Computed values

| Crystal | Symmetry | System | Functional | Result |
|---|---|---|---|---|
| LaCo4B | P6/mmm | Ni substituting for Co (6-fold site), 12.5% Ni | PBEsol+DMFT | largest local d moment surviving at long times in the paramagnet 1.157 Bohr magnetons; maximum short-time (τ = 0) d-shell moment 1.710 Bohr magnetons |
| intermetallic SrCaRh4Sn4 | Cmmm, no. 65 | under uniaxial strain of +1.5% in the [001] direction | PBEsol+DMFT | largest local d moment surviving at long times in the paramagnet 0.037 Bohr magnetons; maximum short-time (τ = 0) d-shell moment 1.136 Bohr magnetons; quasiparticle mass renormalisation 1.075 |
| TiRu2CN2 | Cm | - | PBEsol+DMFT | largest local d moment surviving at long times in the paramagnet 0.090 Bohr magnetons; maximum short-time (τ = 0) d-shell moment 1.542 Bohr magnetons; quasiparticle mass renormalisation 1.139 |
| VS (vanadium monosulfide) | P-6m2, no. 187 | - | PBEsol+DMFT | largest local d moment surviving at long times in the paramagnet 0.301 Bohr magnetons; maximum short-time (τ = 0) d-shell moment 1.903 Bohr magnetons; quasiparticle mass renormalisation 1.346 |
| D019 Co3Mo | - | - | PBEsol+DMFT | largest local d moment surviving at long times in the paramagnet 0.242 Bohr magnetons; maximum short-time (τ = 0) d-shell moment 1.764 Bohr magnetons; quasiparticle mass renormalisation 1.521 |
| NiSnF6 (nickel tin fluoride) | R-3, no. 148 | at 2.5 GPa | PBEsol+DMFT | largest local d moment surviving at long times in the paramagnet 1.928 Bohr magnetons; maximum short-time (τ = 0) d-shell moment 1.947 Bohr magnetons |
| Cr1 O8 Rb1 S2 | P-3, no. 147 | - | PBEsol+DMFT | largest local d moment surviving at long times in the paramagnet 2.948 Bohr magnetons; maximum short-time (τ = 0) d-shell moment 3.080 Bohr magnetons |
| Cd2Fe3Si | R-3m | +1.6% biaxial strain in the (0001) plane | PBEsol+DMFT | largest local d moment surviving at long times in the paramagnet 1.963 Bohr magnetons; maximum short-time (τ = 0) d-shell moment 2.368 Bohr magnetons; quasiparticle mass renormalisation 5.320 |